{"formula": "Ni₂PdF₆", "sg": "P-31m", "xc": "r2SCAN+U", "upper limit of the phonon spectrum [cm-1]": 508, "highest zone-centre LO frequency [cm-1]": 508, "centroid of the phonon DOS [cm-1]": 277, "Debye temperature from the mean lattice vibrational frequency [K]": 531, "largest phonon band gap [cm-1]": 0, "zero-point vibrational energy [meV per atom]": 51.5}
{"formula": "Ti₃C₂N", "sg": "Immm", "xc": "r2SCAN", "upper limit of the phonon spectrum [cm-1]": 734, "centroid of the phonon DOS [cm-1]": 435, "Debye temperature from the mean lattice vibrational frequency [K]": 834, "zero-point vibrational energy [meV per atom]": 80.8, "specific heat c_v at 298 K [J/g·K]": 0.572}
{"formula": "AsPO₅", "sg": "P2₁2₁2₁", "xc": "r2SCAN", "upper limit of the phonon spectrum [cm-1]": 1181, "highest zone-centre LO frequency [cm-1]": 1181, "centroid of the phonon DOS [cm-1]": 529, "Debye temperature from the mean lattice vibrational frequency [K]": 1015, "largest phonon band gap [cm-1]": 103, "zero-point vibrational energy [meV per atom]": 98.4}
{"formula": "SrAl₂H₂", "sg": "P-3m1", "xc": "r2SCAN", "remark": "may be too low, without LO-TO splitting", "upper limit of the phonon spectrum [cm-1]": 1507}
{"formula": "Bi₃AsTe₆", "sg": "R3m", "xc": "r2SCAN+rVV10", "upper limit of the phonon spectrum [cm-1]": 176, "highest zone-centre LO frequency [cm-1]": 176, "centroid of the phonon DOS [cm-1]": 85, "Debye temperature from the mean lattice vibrational frequency [K]": 163, "largest phonon band gap [cm-1]": 0, "zero-point vibrational energy [meV per atom]": 15.8}
{"formula": "BaB4Se7", "sg": "Pmn21", "xc": "r2SCAN", "upper limit of the phonon spectrum [cm-1]": 686, "centroid of the phonon DOS [cm-1]": 288, "Debye temperature from the mean lattice vibrational frequency [K]": 552, "largest phonon band gap [cm-1]": 188, "zero-point vibrational energy [meV per atom]": 53.5, "specific heat c_v at 298 K [J/g·K]": 0.335}
{"formula": "digallium pentatelluride", "sg": "Cmc2₁", "xc": "r2SCAN+rVV10", "upper limit of the phonon spectrum [cm-1]": 251, "highest zone-centre LO frequency [cm-1]": 251, "centroid of the phonon DOS [cm-1]": 115, "Debye temperature from the mean lattice vibrational frequency [K]": 221, "largest phonon band gap [cm-1]": 18, "zero-point vibrational energy [meV per atom]": 21.4}
{"formula": "Nb₄O₅", "sg": "P4₂/nmc", "xc": "r2SCAN", "remark": "may be too low, without LO-TO splitting", "upper limit of the phonon spectrum [cm-1]": 702}